Calculated properties

compound & space group & case & method & result \\
\hline
Zr-W compound Zr$_5$W & C2/m, No. 12 & - & HISS & computed E$_g$ 0.0 eV \\
tungsten aluminum carbide (WAl$_2$C$_2$) & P-6m2, No. 187 & - & r2SCAN meta-GGA & volume 12 Å³ per atom \\
Li2MgO2 & P42/nmc & (101) surface & r2SCAN meta-GGA & surface energy γ 1.0 J/m^2 \\
D022 NbAl$_3$ & - & - & WC & mean density of states in a window of roughly ±0.2 eV centred on E$_F$ 0.157 states/eV per atom; average Fermi velocity 2.948 10⁵ m/s \\
Cd$_4$Te$_3$O$_{11}$(TeO$_3$) & P-1, No. 2 & - & HSE06 hybrid DFT & ΔH$_f$ -1.1 eV per atom \\
SrMg$_2$Sb$_2$(0001)/LiZnP(110) & - & - & r2SCAN+rVV10 with HSE06 band edges & valence-band offset (SrMg$_2$Sb$_2$ minus LiZnP) 0.450 eV; conduction-band offset (SrMg$_2$Sb$_2$ minus LiZnP) -0.108 eV \\
Sr2Pt3AuSi4 & P-4m2 & Ga substituting for Au, 1 in 4 & HSE06 hybrid DFT & mean density of states in a window of roughly ±0.4 eV centred on E$_F$ 0.328 states/eV per atom \\
Bf-TiB & - & - & r2SCAN meta-GGA & density of electronic states at ε$_F$ 0.46 per eV per atom \\